Simulation summary

crystal  space group  theory  calculated onset above band gap [eV]  onset of direct absorption at 10 per μm [eV]  direct absorption at 589 nm [per μm]  efficiency of an ideal solar cell 0.5 μm thick by direct absorption [%]
Mn2F7  C2/m  r²SCAN+U shifted to the HSE06 gap  0.05  3.18  0.00  16.9